DFT results

P-3m1 SrMg2As2(0001) on Pmn21 Cu2CdSiSe4(010), fit 2 / r2SCAN+rVV10 / work of separation: 0.635 J/m² / shortest distance across: 2.22 Å / interface dipole: -0.520 eV
Rb3VCO8 (space group Cm, no. 8), Va_O× (site 4 of 6), 26-atom host supercell, chemical potentials taken from the elemental phases / DFT-r2SCAN / formation energy: 4.59 eV
Si (111)–ZrBi interface / DFT-r2SCAN / interface energy: 0.32 J/m²
cubic C (111) on CuGaO2 (01-12) / r2SCAN+rVV10 / shortest distance across: 1.42 Å
MgScIr4Ga2 (space group P4/mmm, no. 123) / DFT-PBEsol / bulk modulus: 212 GPa
Mg2InGe (space group P21/m) / DFT-r2SCAN / mean Bader basin volume (Mg): 7.5 Å³ / mean Bader basin volume (In): 32.7 Å³ / mean Bader basin volume (Ge): 38.1 Å³
ordered RbSnSb0.5As0.5 (space group P3m1, no. 156) / r2SCAN+rVV10 / electrons per atom (filled shells, As 4p): 3.8 / band centre from the valence band top (filled shells, As 4p): -2.60 eV
WMo2Se4S2 (space group P3m1, no. 156), electrons / r2SCAN+SOC (remark: The undoped crystal's own electrons and holes change the coefficient by 10 μV/K or more up to 10¹⁸ per cm³ at 900 K, and the second set's often at heavier doping and lower temperature too. Those values hang on the gap, and on giving electrons and holes the same relaxation time. r2SCAN usually makes a gap too narrow. HSE06 gives these bands a gap of 1.13 eV) / Seebeck coefficient at 600 K (doping 1e+18 per cm³): -529 μV/K / Seebeck coefficient at 600 K (doping 1e+19 per cm³): -332 μV/K / Seebeck coefficient at 600 K (doping 1e+20 per cm³): -141 μV/K / Seebeck coefficient at 600 K (doping 1e+21 per cm³): -74 μV/K
Ni3Pd3S8 (space group R-3m) / DFT-r2SCAN / nearest neighbours (Ni–S): 2.29 Å / nearest neighbours (Pd–S): 2.33 Å
Zn2P2Se6 (space group R-3, no. 148) / r2SCAN+rVV10 / vibrational free energy (50 K): 33 meV/atom / vibrational free energy (100 K): 28 meV/atom / vibrational free energy (200 K): 6 meV/atom / vibrational free energy (298 K): -26 meV/atom / vibrational free energy (600 K): -167 meV/atom / vibrational free energy (1000 K): -412 meV/atom
Be2Hf (space group P6/mmm, no. 191), +1.5% strain applied along the [11-20] axis / DFT-PBEsol / volume: 13.0 Å³ per atom
La2SiO5 (space group P21/c), neutral La vacancy, site 4e at 0.01 0.12 0.23, La-rich / DFT-r2SCAN / unrelaxed formation energy: 15.49 eV / change of net moment: 1 μB
ZrS (space group P-62m, no. 189) / BLYP (remark: without LO-TO splitting) / highest zone-center phonon: 353 cm⁻¹
Mg5In6Al (space group Immm, no. 71) / DFT-r2SCAN / plasma frequency: 8.13 eV / rms Fermi velocity: 12.4 ×10⁵ m/s / resistivity times mean free path: 9.60 ×10⁻¹⁶ Ω m² / lowest plasma frequency: 7.59 eV / highest plasma frequency: 8.48 eV / resistivity times mean free path along best axis: 8.89 ×10⁻¹⁶ Ω m²
h-BN (space group P63/mmc, no. 194), Be_B–B_N pair / DFT-HSE06 (remark: B_N–Be_B(+3) may not be converged) / metastable transition level above valence band (+3/+2): 1.41 eV / metastable transition level below conduction band (+3/+2): 4.14 eV
Li2Fe12P7 (space group P-6, no. 174) / DFT-r2SCAN / volume: 12.0 Å³ per atom
NbNiRhCu (space group I-4m2) / DFT-r2SCAN / electrons per atom (filled shells, Cu 3d): 9.7 / band centre from the Fermi level (filled shells, Cu 3d): -3.22 eV
Fe2SiO4 (space group I-42d, no. 122) / DFT-r2SCAN / bulk modulus: 139 GPa; vs observed: Fe2SiO4 (ringwoodite, Fd-3m): bulk modulus 200 GPa (isothermal, converted from adiabatic, ultrasonic)
BeP2 (space group C2/c, no. 15) / DFT-r2SCAN / Frohlich mass (hole): 0.45 m_e / Frohlich mass (electron): 0.50 m_e
BaSr8Au4 (space group C2/m, no. 12) / DFT-r2SCAN / plasma frequency: 2.06 eV / rms Fermi velocity: 3.25 ×10⁵ m/s / resistivity times mean free path: 40.5 ×10⁻¹⁶ Ω m² / lowest plasma frequency: 1.92 eV / highest plasma frequency: 2.13 eV / resistivity times mean free path along best axis: 35.7 ×10⁻¹⁶ Ω m²
Na8Ga2O7 (space group P21/c), interstitial H / r2SCAN with HSE06 band edges / unpaired electrons (charge +1): 0.00 / unpaired electrons (charge 0): 1 / unpaired electrons (charge -1): 0.00
Ru4Si3 (001) on CaF2 (110) / r2SCAN+rVV10 (remark: this method failed a lab check: work of separation) / work of separation: 1.06 J/m²
PaPt2Zn (space group R-3m) / DFT-r2SCAN / formation energy: -0.93 eV per atom
Pd3Ge4 (space group R-3m, no. 166) / DFT-r2SCAN / shear modulus: 30.3 GPa / Young's modulus: 83.8 GPa / Poisson ratio: 0.38 / density: 8.31 g/cm³ / hydrostatic bulk modulus: 121 GPa / universal anisotropy index: 1.2
LaYAgCu (space group P4mm, no. 99) / DFT-r2SCAN / density: 6.903 g/cm³ / mean distance to the nearest neighbour: 3.062 Å / lattice constant a: 3.604 Å / lattice constant c: 7.394 Å / mean distance from the Cu site to its 13 nearest neighbours: 3.263 Å
BaPt2Ga3 (space group Cmcm, no. 63) / DFT-r2SCAN / reflectance (450 nm): 48 % / reflectance (550 nm): 56 % / reflectance (633 nm): 54 % / reflectance (650 nm): 54 %
Bi3ScS6 (space group R-3, no. 148) / r2SCAN+rVV10 / electrons per atom (filled shells, Bi 6s): 2.0 / band centre from the valence band top (filled shells, Bi 6s): -9.78 eV / electrons per atom (filled shells, Bi 6p): 2.1 / electrons per atom (filled shells, Sc 3d): 1.6 / electrons per atom (filled shells, S 3p): 4.7 / band centre from the valence band top (filled shells, S 3p): -2.01 eV
Sr2MgGe2O7 (space group P-421m) / r2SCAN shifted to the HSE06 gap / refractive index at 589 nm (across c): 1.69 / refractive index at 589 nm (along c): 1.74
Co5PdNi2 (space group R3m, no. 160), at 10 GPa / DFT-PBEsol / magnetic moment: 1.21 μB per atom
ordered GeSe0.875S0.125 (space group P-1, no. 2), Va_Ge, Wyckoff 2i, x = 0.33, y = 0.73, z = 0.63, growth conditions giving the defect its lowest formation energy / r2SCAN+rVV10 with HSE06 band edges / formation energy with Fermi level at valence band top (charge 0): 1.56 eV / formation energy with Fermi level at valence band top (charge -1): 1.60 eV / formation energy with Fermi level at valence band top (charge -2): 1.78 eV
CrB-type VB, -0.8% strain applied along the [010] axis / DFT-HSE06 / lowest optical phonon at the zone centre (negative if imaginary): 264.7 cm⁻¹
Rh2CuAl3 (space group P4/mmm, no. 123) / N12 / volume: 13.0 Å³ per atom